Calculated properties

At the GGA-PBEsol level, YHfSbO6 in P312 shows a calculated bandgap of 3.28 eV.
According to LDA, SrAg2SnSe4 in I-42m has a calculated bandgap of 0.00 eV.
At the r²SCAN level, Li5Sn2 in R-3m shows a calculated bandgap of 0.00 eV.
According to WC, Ba3PbO4 in Amm2 has a calculated bandgap of 1.77 eV.
At the HSE06+D3 level, C2BiO3 in C2/m (-2.4% biaxial (100) strain at constant perpendicular cell length) shows a calculated bandgap of 3.32 eV.
According to r²SCAN, V2Rh3Pt3 in Pmmm has a calculated bandgap of 0.00 eV.
According to HSE, Ni3MnSe6 in R3 has a calculated bandgap of 0.00 eV.
At the HISS level, MgNi2Te3 in P6322 (-0.8% isotropic strain within the (0001) plane) shows a calculated bandgap of 0.00 eV.
At the r²SCAN level, Mg2Pd8Ga in C2/m shows a calculated bandgap of 0.00 eV.
According to HSE, tetragonal boropollucite CsSi2BO6 has a calculated bandgap of 7.17 eV.
At the PBE0 level, InGa4Sb5 in R3m (+2.4% isotropic strain within the (0001) plane) (remark: doubtful) shows a calculated bandgap of 0.61 eV.
At the r2SCAN+rVV10 level, Rb5GaI6 in C2/m shows a calculated bandgap of 3.97 eV.